| crystal | symmetry | functional | remark | result |
|---|---|---|---|---|
| Y$_{2}$Ti$_{2}$Co$_{15}$ | No. 166 | DFT (r2SCAN) | - | volume of the unit cell (hexagonal axes, Z = 3) 742.7 Å³ |
| NaZn$_{2}$AlTe$_{4}$ | No. 121 | r2SCAN+rVV10 | - | volume of the unit cell 492.2 Å³; number of atoms in the cell 16; volume per atom 30.76 Å³ |
| Mg$_{8}$S$_{6}$SeTe | No. 8 | SCAN | - | volume of the unit cell (32 atoms) 775.1 Å³ |
| Pb$_{3}$GeSe$_{4}$ | No. 12 | DFT (LDA) | - | volume of the unit cell (32 atoms) 867.4 Å³ |
| Na2MoF5 | P4/mmm | hybrid DFT (HSE06) | not the ground state | volume of the unit cell (8 atoms) 139.2 Å³ |
| C$_{16}$H$_{8}$O$_{3}$ | No. 19 | r2SCAN+D3(BJ) | - | volume of the unit cell (108 atoms) 1067 Å³ |
| Mn$_{4}$TaNbO$_{9}$ | No. 158 | DFT (r2SCAN) | - | volume of the unit cell (30 atoms) 350.3 Å³; volume per atom 11.68 Å³ |
| MgCdHg$_{3}$Se$_{5}$ | No. 44 | PET-OMat-S (machine-learned potential) | - | volume of the unit cell (20 atoms) 596.3 Å³ |